DFT results

Calculations on Pr3Ni4Ga2 (C2/m) with r²SCAN (remark: 4f moments left out) yield a net magnetic moment of 0.00 μB/formula unit.